Calculated properties

| compound | space group | functional | N$_v$ at room temperature [per cm³] | valence-band separation E$_{v1}$ − E$_{v2}$ within the VBM spin channel [eV] | ΔE to VB top of opposite spin [eV] |
|---|---|---|---|---|---|
| SrMn$_2$(PO$_4$)$_2$ | P-1 | r²SCAN+U | 6.9e+20 | 0.00 | 0.07 |
| Cr$_2$Pu$_5$S$_{12}$ | C2/m | r2SCAN | 5.8e+20 | 0.00 | 0.86 |
| SnV2(PO4)3 | C2 | r²SCAN+U | 8e+20 | 0.03 | 1.30 |
| MnP$_4$O$_{11}$ | P2$_1$/c | r²SCAN+U | 1.2e+21 | 0.00 | 1.77 |